r²SCAN+rVV10 gives BaNbO3 (110) grown on BiScO3 (010) a shortest distance across the interface of 1.88 Å.
r²SCAN+rVV10 gives Cd (10-11) grown on Cu2ZnGeTe4 (100) a shortest distance across the interface of 2.65 Å and an interface dipole potential step ΔV of -0.45 eV.
r²SCAN+rVV10 gives TaO2 (110) grown on Te (10-10) a shortest distance across the interface of 2.70 Å and an interface dipole potential step ΔV of -0.79 eV.
r²SCAN+rVV10 predicts that LaNi2 (100) grown on Cu2ZnGeS4 (001) has a shortest distance across the interface of 2.39 Å.
r²SCAN+rVV10 gives TaP (001) grown on Ru (0001) a shortest distance across the interface of 2.59 Å.
r²SCAN+rVV10 predicts that Mo (111) grown on SrUO4 (01-12) has a shortest distance across the interface of 1.96 Å and an interface dipole potential step ΔV of -0.16 eV.
r²SCAN+rVV10 gives Cmcm BaPd(010) on R-3c ScBO3(10-14) a shortest distance across the interface of 2.61 Å and an interface dipole potential step ΔV of -0.79 eV.
r²SCAN+rVV10 predicts that Ir (111) grown on Al2TiO5 (010) has a shortest distance across the interface of 2.03 Å and an interface dipole potential step ΔV of 0.07 eV.
r²SCAN+rVV10 gives MoP (0001) grown on SiO2 (100) [P4_32_12] a shortest distance across the interface of 1.93 Å and an interface dipole potential step ΔV of -2.59 eV.
r²SCAN+rVV10 predicts that Cu (110) grown on hexagonal MoTe2 (0001), lattice match 2 has a shortest distance across the interface of 2.59 Å and an interface dipole potential step ΔV of 0.344 eV.
r²SCAN+rVV10 predicts that Cu2SnTe3 (010) grown on cubic ZnS (110) has a shortest distance across the interface of 2.35 Å and an interface dipole potential step ΔV of -0.28 eV.
r²SCAN+rVV10 gives Ba3SnO (110) grown on Ca3GeO (121) a shortest distance across the interface of 2.29 Å and an interface dipole potential step ΔV of -0.151 eV.
r²SCAN+rVV10 gives MnIr (110) grown on LaN (100) a shortest distance across the interface of 2.03 Å and an interface dipole potential step ΔV of 2.28 eV.
r²SCAN+rVV10 gives Fm-3m Rh(111) on R-3m RbDyS2(0001) a shortest distance across the interface of 3.28 Å and an interface dipole potential step ΔV of 3.35 eV.
r²SCAN+rVV10 gives Pm-3m HoMg(100) on Pbam PbZrO3(001) a shortest distance across the interface of 2.14 Å and an interface dipole potential step ΔV of 0.26 eV.
r²SCAN+rVV10 predicts that P63/mmc Ta2AlC(0001) on P42/mmc PtS(101) has a shortest distance across the interface of 2.35 Å and an interface dipole potential step ΔV of -0.25 eV.
r²SCAN+rVV10 predicts that TbHg (110) grown on AlNbO4 (110) has a shortest distance across the interface of 2.29 Å and an interface dipole potential step ΔV of -0.0777 eV.
r²SCAN+rVV10 predicts that TiN (100) grown on HgF2 (100) has a shortest distance across the interface of 1.77 Å and an interface dipole potential step ΔV of -4.63 eV.
r²SCAN+rVV10 predicts that Bi (01-15) grown on BaHBr (001) has a shortest distance across the interface of 3.64 Å and an interface dipole potential step ΔV of -0.26 eV.
r²SCAN+rVV10 predicts that Pm (0001) grown on BaF2 (111) has a shortest distance across the interface of 2.45 Å and an interface dipole potential step ΔV of 1.87 eV.
r²SCAN+rVV10 predicts that WB2 (0001) grown on MgCN2 (01-12) has a shortest distance across the interface of 2.00 Å and an interface dipole potential step ΔV of 1.64 eV.
r²SCAN+rVV10 predicts that AuZn (110) grown on ZnSe2 (110), lattice match 2 has a shortest distance across the interface of 2.41 Å and an interface dipole potential step ΔV of 0.0432 eV.
r²SCAN+rVV10 gives Pd4Se (100) grown on RbLuSe2 (10-14) a shortest distance across the interface of 2.46 Å and an interface dipole potential step ΔV of 1.37 eV.
r²SCAN+rVV10 predicts that Ru2Si (010) grown on Gd2Sn2O7 (110) has a shortest distance across the interface of 1.66 Å and an interface dipole potential step ΔV of 1.03 eV.
r²SCAN+rVV10 predicts that HoRh (110) grown on PbSe (100) has a shortest distance across the interface of 2.56 Å.
r²SCAN+rVV10 gives SiO2 (100) [I-42d] grown on CdP2 (100) a shortest distance across the interface of 1.61 Å.
r²SCAN+rVV10 predicts that PtGe2 (101) grown on cubic C (111) has a shortest distance across the interface of 2.00 Å.
r²SCAN+rVV10 gives ScSe (100) grown on MgO (100) a shortest distance across the interface of 3.11 Å and an interface dipole potential step ΔV of 0.125 eV.
r²SCAN+rVV10 gives TiIr3 (100) grown on SnF3 (100) a shortest distance across the interface of 1.96 Å and an interface dipole potential step ΔV of -0.70 eV.
r²SCAN+rVV10 predicts that Co2MnGe (111) grown on RbErS2 (0001) has a shortest distance across the interface of 3.73 Å and an interface dipole potential step ΔV of 3.44 eV.
r²SCAN+rVV10 predicts that P6/mmm NbAu2(11-20) on Fm-3m PoO2(110) has a shortest distance across the interface of 1.79 Å.
r²SCAN+rVV10 gives CrB (010) grown on SiC (100) [F-43m] a shortest distance across the interface of 1.55 Å and an interface dipole potential step ΔV of -1.41 eV.